trigonal RuFeBr<sub>6</sub> [#149] by r2SCAN+U -> unit cell volume (Z = 1) 233.1 Å³
tetragonal TiHf<sub>3</sub>O<sub>8</sub> [#115] by DFT-r2SCAN -> unit cell volume (12 atoms) 128.0 Å³, volume per atom 10.67 Å³
cubic Pt<sub>3</sub>Si [#221] by MACE-MPA-0 (machine-learned potential) -> unit cell volume 59.07 Å³, number of formula units Z 1, volume per atom 14.77 Å³
monoclinic Re<sub>3</sub>B [#12] by DFT-r2SCAN -> unit cell volume 197.4 Å³, number of atoms in the cell 16, volume per atom 12.34 Å³
HfMoN2 [P-6m2] by PET-OMAD-S (machine-learned potential) -> unit cell volume (4 atoms) 42.11 Å³
cubic TiSrO<sub>3</sub> [#221] by DFT (LDA) -> unit cell volume 57.58 Å³, number of formula units Z 1, volume per atom 11.52 Å³
CrVO3 [P21/m] by r2SCAN+U -> unit cell volume 198.4 Å³, number of atoms in the cell 20
hexagonal CuNaAs [#194] by SevenNet-l3i5 (machine-learned potential) -> unit cell volume 124.4 Å³, number of atoms in the cell 6, volume per atom 20.73 Å³